{"compound": "Zn3In", "space_group": "P6_3/mmc", "method": "r²SCAN+rVV10", "volume of the conventional unit cell (Z = 2) [Å³]": 138.6, "volume per atom [Å³]": 17.32}
{"compound": "MgCdTeSe", "space_group": "R3m", "method": "r²SCAN+rVV10", "conventional cell volume (hexagonal axes) [Å³]": 364.6, "number of formula units Z": 3, "volume per atom [Å³]": 30.38}
{"compound": "MnSn2", "space_group": "I4/mcm", "method": "PET-OMATPES (a learned potential that was trained on r²SCAN), at its own relaxed structure and not DFT's", "unit cell volume [Å³]": 255.5, "number of atoms in the cell": 12}
{"compound": "FeHfI6", "space_group": "P-31c", "method": "r²SCAN+rVV10", "unit cell volume [Å³]": 583.4, "number of formula units Z": 2}
{"compound": "Sr2CoCuP2", "space_group": "P-6m2", "method": "r2SCAN", "cell volume (6 atoms) [Å³]": 120.7}
{"compound": "Rb2SeF6", "space_group": "Fm-3m", "method": "HSE06", "unit-cell volume (Z = 4) [Å³]": 680.4}
{"compound": "MgMn5Ti(PO4)6", "space_group": "P1", "method": "r²SCAN+U", "volume of the conventional unit cell [Å³]": 471.4, "number of atoms in the cell": 37, "volume per atom [Å³]": 12.74}
{"compound": "TiIrAl", "space_group": "I4mm", "method": "PBEsol", "unit-cell volume (Z = 2) [Å³]": 88.06}